First-principles data

[r2SCAN] orthorhombic strontium iron oxide Sr4Fe4O11 (space group Cmmm): energy of formation = -2.35 eV per atom
[PBE] rhombohedral Na3S3Sb (space group R3c): net moment = 0.00 μB per atom